{"formula": "layered LiMoO2", "sg": "R-3m", "xc": "DFT (PBEsol)", "cell volume V (hexagonal axes) [Å³]": 105.4, "number of atoms in the cell": 12}
{"formula": "SrRu2Ge2", "sg": "I4/mmm, no. 139", "xc": "DFT (r2SCAN)", "unit cell volume (10 atoms) [Å³]": 192.7}
{"formula": "Sr2PtHg", "sg": "R3m, no. 160", "xc": "DFT (PBEsol)", "unit-cell volume (hexagonal axes) [Å³]": 417.7, "number of formula units Z": 3}
{"formula": "MgZr4C3", "sg": "R-3m, no. 166", "xc": "DFT (r2SCAN)", "volume of the unit cell (hexagonal axes) [Å³]": 385.0, "number of atoms in the cell": 24}
{"formula": "A15 V3Pt", "sg": "Pm-3n", "xc": "DFT-LDA", "cell volume V [Å³]": 105.3, "number of atoms in the cell": 8}
{"formula": "Zr3NbTi4Ge4", "sg": "Amm2, no. 38", "xc": "PET-OMat-S (machine-learned potential)", "unit-cell volume [Å³]": 425.8, "number of atoms in the cell": 24}
{"formula": "ZnAl2O4 spinel", "sg": "Fd-3m", "xc": "BLYP", "unit cell volume [Å³]": 557.2, "number of atoms in the cell": 56}
{"formula": "KHf4Nb2N9", "sg": "Cmcm, no. 63", "xc": "DFT (r2SCAN)", "volume of the unit cell [Å³]": 1004, "number of atoms in the cell": 64}
{"formula": "Hf2ZrNi4Ge2Si2", "sg": "Immm, no. 71", "xc": "BEEF-vdW", "unit cell volume (Z = 2) [Å³]": 322.8, "volume per atom [Å³]": 14.67}
{"formula": "Cs3TiBr7", "sg": "P4/mbm", "xc": "r2SCAN+rVV10", "volume of the conventional unit cell (22 atoms) [Å³]": 808.3}
{"formula": "Nb4ZnAlC2", "sg": "P-6m2, no. 187", "xc": "N12", "volume of the conventional unit cell (Z = 1) [Å³]": 114.5}
{"formula": "La17Sc6SbO36", "sg": "P1, no. 1", "xc": "hybrid DFT (HSE06)", "volume of the unit cell [Å³]": 982.2, "number of formula units Z": 1}
{"formula": "Pd3S", "sg": "Cmcm, no. 63", "xc": "DFT (r2SCAN)", "cell volume V [Å³]": 252.5, "number of formula units Z": 4, "volume per atom [Å³]": 15.78}
{"formula": "Sr2CaTcO6", "sg": "I4/m, no. 87", "xc": "DFT (r2SCAN)", "unit-cell volume (Z = 2) [Å³]": 273.1, "volume per atom [Å³]": 13.65}
{"formula": "InGa4AlN6", "sg": "P3m1, no. 156", "xc": "SevenNet-l3i5 (machine-learned potential)", "cell volume (Z = 1) [Å³]": 146.7}
{"formula": "skippenite (Bi2Se2Te)", "sg": "R-3m", "xc": "PET-OMAD-S+D3(BJ) (machine-learned potential)", "volume of the conventional unit cell (hexagonal axes) [Å³]": 422.8, "number of atoms in the cell": 15}